formula; symmetry; method; result
Cs2Pd3ScF12; R-3m; r²SCAN; "conventional cell volume (hexagonal axes) 950.9 Å³; number of atoms in the cell 54"
PdZn5; Amm2; PBEsol; "conventional cell volume 166.5 Å³; number of atoms in the cell 12"
NdZnSbO; P4/nmm; r²SCAN; "conventional cell volume 166.3 Å³; number of atoms in the cell 8; volume per atom 20.79 Å³"
MgNi2AuN; P4/mmm; PET-OMat-S (machine-learned potential); "conventional cell volume (5 atoms) 61.61 Å³; volume per atom 12.32 Å³"
Li4MgSb2; P3m1; r²SCAN; "conventional cell volume 155.3 Å³; number of atoms in the cell 7"
Zr3ZnO; Cmcm; r²SCAN; "conventional cell volume 338.8 Å³; number of formula units Z 4"
La6IrNi; P-1; PBEsol; conventional cell volume (Z = 1) 262.0 Å³
Na2HgCdF6; P21/c; r²SCAN; "conventional cell volume 286.6 Å³; number of formula units Z 2; volume per atom 14.33 Å³"
K4Pa3TaN8; R-3m; r²SCAN; conventional cell volume (hexagonal axes, 48 atoms) 805.0 Å³
Cd3Zn3SeTe5; P3m1; r²SCAN; conventional cell volume (Z = 1) 370.2 Å³
kyawthuite (BiSbO4); C2/c; HSE06; conventional cell volume (Z = 4) 317.8 Å³
RbAgI2O6; Pm; HSE06; conventional cell volume (Z = 1) 192.1 Å³
NbMo3Se8; Pmm2; PBE+D3(BJ); conventional cell volume (12 atoms) 239.5 Å³
SiGe3O8; P-4m2; PBE; "conventional cell volume 242.6 Å³; number of formula units Z 1"
SrCoPdAs2; I-4m2; r²SCAN; "conventional cell volume 196.6 Å³; number of formula units Z 2"
BaSrHf2O6; P4/mmm; PET-OMAD-S (machine-learned potential); "conventional cell volume 140.3 Å³; number of atoms in the cell 10; volume per atom 14.03 Å³"
RuCoNiSi6; P3m1; MACE-MPA-0 (machine-learned potential); conventional cell volume (9 atoms) 124.3 Å³
Ra2BaUO6; P21/c; r²SCAN; "conventional cell volume 384.6 Å³; number of formula units Z 2"
Be8BCl3F16; P2; r²SCAN; "conventional cell volume 501.2 Å³; number of atoms in the cell 28; volume per atom 17.90 Å³"
MgHg5S3Se3; Pm; PBEsol; "conventional cell volume 320.6 Å³; number of atoms in the cell 12; volume per atom 26.71 Å³"
Sc4B3C; R-3m; r²SCAN; conventional cell volume (hexagonal axes, 48 atoms) 661.9 Å³
ScZr2N3; P-3m1; PET-MAD-S 1.6 (machine-learned potential); conventional cell volume (6 atoms) 71.08 Å³
Ta3NbCo2; Imma; r²SCAN; "conventional cell volume 753.1 Å³; number of formula units Z 8; volume per atom 15.69 Å³"
Ti6CuRhPt4; Cmmm; r²SCAN; "conventional cell volume 359.6 Å³; number of atoms in the cell 24; volume per atom 14.98 Å³"
CoNi2Cu; P2/m; EAM (force field); "conventional cell volume 44.67 Å³; number of formula units Z 1"
Ca6Ni3Pd2Rh; Immm; LDA; "conventional cell volume (24 atoms) 441.0 Å³; volume per atom 18.37 Å³"
Pt2SnSi2; P63/mmc; MACE-MPA-0 (machine-learned potential); "conventional cell volume 178.4 Å³; number of formula units Z 2"
CsRb2Na3Sb2; R-3m; r²SCANh; "conventional cell volume (hexagonal axes, 24 atoms) 1040 Å³; volume per atom 43.35 Å³"
BaCa2; I4/mmm; r²SCAN; "conventional cell volume 302.5 Å³; number of formula units Z 2; volume per atom 50.41 Å³"
CsIn2Te4; P-1; r²SCAN+rVV10; "conventional cell volume (Z = 2) 634.8 Å³; volume per atom 45.34 Å³"
BaCaPb2O6; P4/mmm; MACE-MPA-0 (machine-learned potential); "conventional cell volume 158.2 Å³; number of atoms in the cell 10"
Li3YSc2S3Te3; P31m; PET-MAD-S 1.6 (machine-learned potential); conventional cell volume (12 atoms) 297.2 Å³